First-principles data

Holes in SrSeO3 [P21/m] was studied in r2SCAN with spin–orbit coupling, where its thermopower at room temperature for a doping level of 1e+18 cm⁻³ equals 672 μV K⁻¹, its thermopower at room temperature for a doping level of 1e+19 cm⁻³ equals 474 μV K⁻¹, its thermopower at room temperature for a doping level of 1e+20 cm⁻³ equals 279 μV K⁻¹ and its thermopower at room temperature for a doping level of 1e+21 cm⁻³ equals 106 μV K⁻¹. ScFe$_{2}$I$_{8}$ [No. 12] was studied in r2SCAN+U+rVV10, where its hull distance equals 88 meV atom⁻¹, its ρ$_{calc}$ equals 4.60 g cm⁻³ and its ΔH$_{f}$ (incl. SOC) equals -0.656 eV per atom.